DFT-r2SCAN predicts that HfSe [P63/mmc] (remark: doubtful) has a density of states within about 0.2 eV of the Fermi energy of 0.326 states/eV per atom and an average Fermi velocity of 4.522 10⁵ m/s.
HSEsol predicts that CoIn$_3$Pt$_2$ [#164] has a density of states within about 0.2 eV of the Fermi energy of 0.232 states/eV per atom, a spin polarisation near the Fermi level of -6.72 % and a maximum local spin moment of 1.909 Bohr magnetons.
r2SCAN+SOC gives CGeSi$_2$ [#115] (under uniaxial strain of -1% in the [100] direction) a density of states within about 0.2 eV of the Fermi energy of 0.047 states/eV per atom.
r2SCAN+rVV10 predicts that Ir4NbV3 [I4/mmm] has a density of states within about 0.2 eV of the Fermi energy of 0.992 states/eV per atom.
DFT-r2SCAN gives TiNbSi4 [F222] a density of states within about 0.2 eV of the Fermi energy of 0.246 states/eV per atom, a directionally averaged bare plasma frequency of 4.248 eV and a ρ × λ (directional average) of 20.85 10⁻¹⁶ Ω m².
optB88-vdW predicts that the (101) facet of tantalum diarsenide (TaAs$_2$) [#139] (9.5 Å thick film) (remark: doubtful) has a density of states within about 0.2 eV of the Fermi energy of 0.458 states/eV per atom.
DFT-r2SCAN gives the (100) surface of WRh3 [Pmmn] (8.6 Å film) a density of states within about 0.2 eV of the Fermi energy of 1.054 states/eV per atom.
DFT-r2SCAN gives tungsten dioxide (WO$_2$) [#225] (external pressure of 10 GPa) a density of states within about 0.2 eV of the Fermi energy of 1.465 states/eV per atom and an average Fermi velocity of 2.017 10⁵ m/s.
MS2 predicts that B2 iron monosilicide (under uniaxial strain of -0.5% in the [001] direction) has a density of states within about 0.2 eV of the Fermi energy of 0.086 states/eV per atom, a ΔE vs. the undeformed cell of 0.138 meV/atom and a σ (uniaxial, tension positive) of -2.453 GPa.
WC predicts that Pd$_3$S [#63] (+1% biaxial strain parallel to (010)) has a density of states within about 0.2 eV of the Fermi energy of 0.406 states/eV per atom.
DFT-PBEsol predicts that Ta9Cu [Cmmm] (at 4.5 GPa) has a density of states within about 0.2 eV of the Fermi energy of 1.157 states/eV per atom.
AM05 gives Al$_3$CuGe$_2$Sc$_3$ [#189] (remark: doubtful) a density of states within about 0.2 eV of the Fermi energy of 0.533 states/eV per atom.
TPSS gives ordered Hf$_{0.5}$Zr$_{0.5}$Mo$_2$ [#216] a density of states within about 0.2 eV of the Fermi energy of 0.542 states/eV per atom.
DFT (LDA) predicts that Cu$_2$HgSSnTe$_3$ [#8] has a density of states within about 0.2 eV of the Fermi energy of 0.073 states/eV per atom.
LAK gives Ba$_2$IrO$_4$ [#139] (+0.5% biaxial strain parallel to (110)) a density of states within about 0.2 eV of the Fermi energy of 0.509 states/eV per atom.
TM gives uranium dialuminide (UAl$_2$) [#227] a density of states within about 0.2 eV of the Fermi energy of 1.632 states/eV per atom, a spin polarisation near the Fermi level of 38.73 % and a maximum local spin moment of 2.221 Bohr magnetons.
TM gives CN$_3$Ti$_2$V$_2$ [#65] a density of states within about 0.2 eV of the Fermi energy of 0.515 states/eV per atom.
DFT-PBEsol gives Cu$_6$Ge [#166] (external pressure of 2 GPa) a density of states within about 0.2 eV of the Fermi energy of 0.286 states/eV per atom.
DFT-PBEsol gives MoRu$_5$ [#65] a density of states within about 0.2 eV of the Fermi energy of 1.080 states/eV per atom, an isotropic shear modulus μ (Hill approximation) of 172.7 GPa, a polycrystalline Young's modulus (Hill) of 441.1 GPa, a Poisson's ratio (Voigt–Reuss–Hill average) of 0.277, a polycrystalline longitudinal sound velocity of 6.788 km s⁻¹ and an aggregate shear-wave velocity V$_S$ of 3.769 km s⁻¹.
DFT-r2SCAN predicts that MnRuV$_4$ [#123] ([100]–[001] shear strain: +1.5%) has a density of states within about 0.2 eV of the Fermi energy of 0.569 states/eV per atom, a ΔE vs. the undeformed cell of 0.870 meV/atom and a shear stress of 1.475 GPa.
DFT-HSE06 gives MAX-phase niobium gallium carbide (under uniaxial strain of +1.6% in the [11$\bar{2}$0] direction) a density of states within about 0.2 eV of the Fermi energy of 0.351 states/eV per atom, a ΔE vs. the undeformed cell of 2.972 meV/atom and a σ (uniaxial, tension positive) of 3.654 GPa.
SCAN predicts that PtSi [C2/m] has a density of states within about 0.2 eV of the Fermi energy of 0.282 states/eV per atom and an average Fermi velocity of 11.02 10⁵ m/s.
HSE12 gives ScPtCuIn [F-43m] (on the lattice of ScPtPdIn) a density of states within about 0.2 eV of the Fermi energy of 0.375 states/eV per atom and an average Fermi velocity of 7.436 10⁵ m/s.
DFT-PBEsol gives CaMoF6 [Fm-3m] a density of states within about 0.2 eV of the Fermi energy of 0.918 states/eV per atom, a spin polarisation near the Fermi level of 100 % and a maximum local spin moment of 1.679 Bohr magnetons.